DFT results

Formula; Theory; Remark; Result
monolayer PtSe2 on Re(0001); r2SCAN+rVV10; -; "work of separation without relaxation 1.77 J/m2; sheet-to-surface distance 2.37 Å; contact work function 4.99 eV"
single-layer PdSe2/ZrC(100) interface; r2SCAN+rVV10; the sheet didn't stay whole; "work of separation without relaxation 1.10 J/m2; sheet-to-surface distance 2.62 Å; contact work function 4.00 eV; vacuum level shift on adding the 2D layer 0.969 eV"
single-layer WSi2N4/IrTe2 interface; r2SCAN+rVV10; -; "work of separation without relaxation 0.288 J/m2; sheet-to-surface distance 3.521 Å; contact work function 5.107 eV; vacuum level shift on adding the 2D layer -0.275 eV"
single-layer TiS3/CoSi2(111) interface; r2SCAN+rVV10; -; "work of separation without relaxation 0.430 J/m2; sheet-to-surface distance 2.928 Å; contact work function 5.210 eV; vacuum level shift on adding the 2D layer -0.209 eV"
monolayer ZrS3 on ZrN(100); r2SCAN+rVV10; the sheet didn't stay whole; "work of separation without relaxation 3.05 J/m2; sheet-to-surface distance 2.64 Å; contact work function 2.22 eV; vacuum level shift on adding the 2D layer 2.78 eV"
monolayer ZrS3 on In(001); r2SCAN+rVV10; -; "work of separation without relaxation 0.387 J/m2; sheet-to-surface distance 3.24 Å; contact work function 4.02 eV; vacuum level shift on adding the 2D layer 0.720 eV"
single-layer ZrS3/Ti(10-11) interface; r2SCAN+rVV10; the sheet didn't stay whole; "work of separation without relaxation 6.761 J/m2; sheet-to-surface distance 1.453 Å; contact work function 4.067 eV; vacuum level shift on adding the 2D layer 0.640 eV"
single-layer ZrSe3/As(0001) interface; r2SCAN+rVV10; -; "work of separation without relaxation 0.290 J/m2; sheet-to-surface distance 3.36 Å; contact work function 4.49 eV; vacuum level shift on adding the 2D layer 0.470 eV"